With r2SCAN, we obtain for SrMg2Al2N4 (Cm) a C<sub>V</sub> at 50 K of 14.4 J/(mol K), a C<sub>V</sub> at 100 K of 49.5 J/(mol K), a C<sub>V</sub> at 200 K of 117.0 J/(mol K), a C<sub>V</sub> at 298 K of 159.3 J/(mol K), a C<sub>V</sub> at 600 K of 203.4 J/(mol K) and a C<sub>V</sub> at 1000 K of 216.9 J/(mol K).
Calculations on MgNbRuIr (F-43m, No. 216) with PBEsol yield a frequency of the lowest Γ-point optical mode (negative values denote imaginary frequencies) of 183.3 cm⁻¹, a mean coefficient of linear thermal expansion at room temperature of 6.632 ×10⁻⁶ K⁻¹, a thermodynamic Grüneisen parameter γ<sub>th</sub> at room temperature of 1.758, a C<sub>p</sub> at room temperature of 91.96 J/(mol K) and a S at 298.15 K of 113.16 J/(mol K).
Calculations on ThAu<sub>4</sub> (C2/m, No. 12) with r2SCAN yield a formation energy relative to the convex hull of 50 meV per atom, a cohesive energy of the solid of 4.50 eV atom⁻¹, a DOS at the Fermi level of 0.40 per eV per atom, a γ<sub>band</sub> of 4.70 mJ/(mol K²), a ρ of 16.11 g/cc and a ΔE<sub>f</sub> with SOC of -0.581 eV atom⁻¹.
With r²SCAN+U, we obtain for FeIrO4 (I41md) a formation energy relative to the convex hull of 8 meV per atom, a DOS at the Fermi level of 0.16 per eV per atom, a γ<sub>band</sub> of 2.28 mJ/(mol K²), a ρ of 8.17 g/cc and a ΔE<sub>f</sub> with SOC of -1.262 eV atom⁻¹.
Calculations on SrMgPdGa (R3m) with r2SCAN yield a formation energy relative to the convex hull of 70 meV per atom, a cohesive energy of the solid of 3.15 eV atom⁻¹, a DOS at the Fermi level of 0.43 per eV per atom, a γ<sub>band</sub> of 4.08 mJ/(mol K²) and a ρ of 4.82 g/cc.
In the lab, InPO4 (orthorhombic, Cmcm) shows a refractive index of 1.623 (greatest principal value). With PBEsol, we obtain for InPO<sub>4</sub> (indium phosphate) (I4<sub>1</sub>/amd, No. 141) a S at 298.15 K of 101.88 J/(mol K), a long-wavelength index of refraction (isotropic average) of 1.864 and a n<sub>e</sub> − n<sub>o</sub> of 0.072.
With r2SCAN, we obtain for amorphous Zr76Ni24 (remark: a learned potential made the glass) a DOS at the Fermi level of 1 per eV per atom and a Sommerfeld parameter γ without mass enhancement of 2.9 ×10⁻⁴ k_B/K per atom.
With PBEsol+DMFT, we obtain for Nb<sub>5</sub>Si<sub>3</sub> (pentaniobium trisilicide) (I4/mcm, No. 140) (under an applied pressure of 8 GPa) a Sommerfeld constant of 7.712 mJ/(mol K²).
With r2SCAN, we obtain for V<sub>3</sub>Mn (Cmcm, No. 63) a formation energy relative to the convex hull of 50 meV per atom, a cohesive energy of the solid of 4.37 eV atom⁻¹, a DOS at the Fermi level of 0.91 per eV per atom, a γ<sub>band</sub> of 8.56 mJ/(mol K²) and a ρ of 6.69 g/cc.
With r²SCAN+rVV10, we obtain for TiTa<sub>2</sub>S<sub>6</sub> (C2/m, No. 12) a formation energy relative to the convex hull of 15 meV per atom, a cohesive energy of the solid of 5.75 eV atom⁻¹, a DOS at the Fermi level of 0.41 per eV per atom, a γ<sub>band</sub> of 8.73 mJ/(mol K²), a ρ of 5.59 g/cc and a ΔE<sub>f</sub> with SOC of -1.297 eV atom⁻¹.
With PBEsol+DMFT, we obtain for Hf3Co2Li3 (P-62m) a Sommerfeld constant of 14.008 mJ/(mol K²).
With r2SCAN, we obtain for Hf<sub>2</sub>Au<sub>2</sub>Al (Cmmm, No. 65) a formation energy relative to the convex hull of 108 meV per atom, a cohesive energy of the solid of 5.13 eV atom⁻¹, a DOS at the Fermi level of 0.58 per eV per atom, a γ<sub>band</sub> of 6.85 mJ/(mol K²), a ρ of 13.89 g/cc and a ΔE<sub>f</sub> with SOC of -0.532 eV atom⁻¹.
With PBEsol+DMFT, we obtain for Mg<sub>2</sub>ZrRh<sub>4</sub>Ge (P4/mmm, No. 123) a Sommerfeld constant of 5.480 mJ/(mol K²).
With r2SCAN, we obtain for AgAu<sub>3</sub>Al (P2<sub>1</sub>/c, No. 14) a formation energy relative to the convex hull of 52 meV per atom, a cohesive energy of the solid of 3.52 eV atom⁻¹, a DOS at the Fermi level of 0.28 per eV per atom, a γ<sub>band</sub> of 3.30 mJ/(mol K²), a ρ of 13.53 g/cc and a ΔE<sub>f</sub> with SOC of -0.181 eV atom⁻¹.
Calculations on L12 ZrRh3 (Pm-3m) (+1.2% biaxial strain in the (111) plane) with PBEsol+DMFT yield a Sommerfeld constant of 9.156 mJ/(mol K²).
Calculations on La<sub>2</sub>Fe<sub>7</sub> (R-3m, No. 166) with r2SCAN yield a formation energy relative to the convex hull of 144 meV per atom, a cohesive energy of the solid of 4.36 eV atom⁻¹, a DOS at the Fermi level of 0.77 per eV per atom, a γ<sub>band</sub> of 16.29 mJ/(mol K²) and a ρ of 7.48 g/cc.
With r²SCAN+U, harmonic, we obtain for La<sub>2</sub>CoGaO<sub>6</sub> (R-3, No. 148) a ratio of upper to lower edge of the lowest phonon band gap (r2SCAN+U, 1 if no gap) of 1.06, an E<sub>ZPE</sub> (r²SCAN+U) of 61.4 meV per atom and a vibrational contribution to the entropy at T = 298 K from r2SCAN with a Hubbard U correction of 207 J/(mol K).
With r2SCAN, we obtain for La<sub>2</sub>Rh<sub>5</sub>Cu<sub>2</sub>Sb (P4/mbm, No. 127) a formation energy relative to the convex hull of 40 meV per atom, a cohesive energy of the solid of 5.08 eV atom⁻¹, a DOS at the Fermi level of 0.68 per eV per atom, a γ<sub>band</sub> of 16.0 mJ/(mol K²), a ρ of 9.98 g/cc and a ΔE<sub>f</sub> with SOC of -0.538 eV atom⁻¹.
Calculations on YRuPdSi<sub>2</sub> (I-4m2, No. 119) with r2SCAN yield a formation energy relative to the convex hull of 13 meV per atom, a cohesive energy of the solid of 5.73 eV atom⁻¹, a DOS at the Fermi level of 0.47 per eV per atom, a γ<sub>band</sub> of 5.50 mJ/(mol K²) and a ρ of 7.08 g/cc.
Calculations on LiLaSn2 (Cmcm) with r2SCAN yield a formation energy relative to the convex hull of 0.0 meV per atom, a cohesive energy of the solid of 3.72 eV atom⁻¹, a DOS at the Fermi level of 0.26 per eV per atom, a γ<sub>band</sub> of 2.40 mJ/(mol K²), a ρ of 6.29 g/cc and a ΔE<sub>f</sub> with SOC of -0.718 eV atom⁻¹.
With r2SCAN, we obtain for MgNiIn4 (I4/mcm) a formation energy relative to the convex hull of 34 meV per atom, a cohesive energy of the solid of 2.78 eV atom⁻¹, a DOS at the Fermi level of 0.39 per eV per atom, a γ<sub>band</sub> of 5.58 mJ/(mol K²) and a ρ of 7.08 g/cc.
With r2SCAN, we obtain for Zn3BeO4 (I-42m) a S<sub>vib</sub>(50 K) of 8.8 J/(mol K), a S<sub>vib</sub>(100 K) of 36.0 J/(mol K), a S<sub>vib</sub>(200 K) of 92.8 J/(mol K), a S<sub>vib</sub>(298 K) of 144.0 J/(mol K), a S<sub>vib</sub>(600 K) of 260.8 J/(mol K) and a S<sub>vib</sub>(1000 K) of 357.6 J/(mol K).
Calculations on Ag<sub>2</sub>Zn<sub>6</sub>Ga<sub>3</sub> (P-1, No. 2) with r2SCAN yield a formation energy relative to the convex hull of 73 meV per atom, a cohesive energy of the solid of 2.05 eV atom⁻¹, a DOS at the Fermi level of 0.24 per eV per atom, a γ<sub>band</sub> of 6.4 mJ/(mol K²) and a ρ of 7.80 g/cc.
Calculations on Ta2PtPd (Amm2) with PBEsol+DMFT yield a Sommerfeld constant of 11.200 mJ/(mol K²).